DFT results

DFT-r2SCAN run on HgRh(SO4)2 in P-1 finished: V/N = 14 Å³/atom
DFT-r2SCAN run on Rb₂UO₂Cl₄·2H₂O in P1̄ finished: single-crystal elastic constant C44 = 7.0 GPa, single-crystal elastic constant C55 = 8.1 GPa, single-crystal elastic constant C66 = 4.2 GPa, single-crystal elastic constant C14 = -3.6 GPa, single-crystal elastic constant C15 = -0.5 GPa, single-crystal elastic constant C16 = -0.2 GPa
DFT-r2SCAN run on Fe1 Nb1 Pt14 in P4/mmm finished: Nb 4d orbital occupancy per atom = 4.0, mean energy of the filled niobium 4d states measured from the Fermi level = -3.87 eV, Fe 3d orbital occupancy per atom = 6.3, mean energy of the filled iron 3d states measured from the Fermi level = -4.14 eV, Pt 5d orbital occupancy per atom = 8.9, mean energy of the filled platinum 5d states measured from the Fermi level = -3.49 eV
rev-vdW-DF2 run on Bi1 Pb1 Sb1 Te4 in P2₁/m finished: formation enthalpy = -0.2 eV per atom